compound  space group  system  experimental value  theory  result
silicon(IV) oxide (SiO2)  P63/mmc, #194  spin-paired calculation  SiO2 (phase not stated): density 2.66 g/cm³ (298 K)  r2SCAN+U  theoretical density 1.00 g/cm³
Li-Ba-Zn compound Li7Ba2Zn  I4/mmm, #139  -  -  r2SCAN  theoretical density 2.24 g/cm³; energy relative to competing phases 35 meV per atom; cohesive energy (E_coh) 1.67 eV/atom; DOS at E_F 0.51 per eV per atom
yttrium platinum bismuth (YPtBi)  F-43m, #216  -  -  r2SCAN+rVV10  theoretical density 11.01 g/cm³; energy relative to competing phases -161 meV per atom; cohesive energy (E_coh) 5.49 eV/atom; DOS at E_F 0.01 per eV per atom
Mg3NiO4  C2/c  -  -  r2SCAN+U  theoretical density 4.39 g/cm³; energy relative to competing phases 7 meV per atom
BaAuSb  P63/mmc  -  -  r2SCAN  theoretical density 8.06 g/cm³; energy relative to competing phases -127 meV per atom; cohesive energy (E_coh) 3.75 eV/atom; DOS at E_F 0.03 per eV per atom
Cs3MnO2(SeO3)  P-1, #2  -  -  r2SCAN+U  theoretical density 4.34 g/cm³
thallium titanium sulfide TlTiS2  R3m, #160  -  -  r2SCAN+rVV10  theoretical density 6.31 g/cm³; energy relative to competing phases 9 meV per atom; cohesive energy (E_coh) 4.58 eV/atom; DOS at E_F 0.59 per eV per atom
hafnium tantalum osmium boride HfTa2Os2B2  Cmmm, #65  -  -  r2SCAN  theoretical density 16.83 g/cm³; cohesive energy (E_coh) 7.97 eV/atom; DOS at E_F 0.368 per eV per atom